{"compound": "Li₂CdSiS₄", "space_group": "Pmn2₁", "method": "r2SCAN", "refractive index for polarisation parallel to the a-axis": 2.142, "refractive index n_b (E ∥ b)": 2.008, "refractive index n_c (E ∥ c)": 2.101}
{"compound": "Ba₂YInTe₅", "space_group": "Cmc2₁", "method": "r²SCAN and r²SCAN+rVV10", "refractive index for polarisation parallel to the a-axis": 2.820, "refractive index n_b (E ∥ b)": 2.653, "refractive index n_c (E ∥ c)": 2.773}
{"compound": "AgAuAl₂Te₄", "space_group": "I4̄2m", "method": "r²SCAN and r²SCAN+rVV10", "ordinary index of refraction n_o (E ⊥ c)": 2.944, "refractive index n_c (E ∥ c)": 3.049}
{"compound": "BaSr₂CaSb₂O", "space_group": "I4mm", "method": "r2SCAN", "ordinary index of refraction n_o (E ⊥ c)": 2.768, "refractive index n_c (E ∥ c)": 2.691}